First-principles data

titanium tetrachloride (TiCl4) (I-42m, #121) / r2SCAN+D3(BJ) / lowest ω_opt(Γ) (< 0 if imaginary): 62.21 cm-1
Cs2Pt3S4 (Fmmm) / r2SCAN+rVV10 / magnitude of the S quadrupole coupling constant: 6.72 MHz / highest-frequency S NQR line: 3.37 MHz
InSb3 (P4/nmm) / r2SCAN+rVV10 / reflectivity for light of wavelength 450 nm: 72 % / reflectivity for light of wavelength 550 nm: 72 % / reflectivity for light of wavelength 633 nm: 68 % / reflectivity for light of wavelength 650 nm: 67 %
Ba7In2Se6F8 (C2/m, #12) / r2SCAN+SOC / Seebeck coefficient α (undoped, direction of maximum σ, T = 900 K): -789 μV K⁻¹ / Seebeck coefficient α without doping (second most conductive axis, T = 900 K): -787 μV K⁻¹ / intrinsic S at T = 900 K along the principal axis with the smallest σ: -164 μV K⁻¹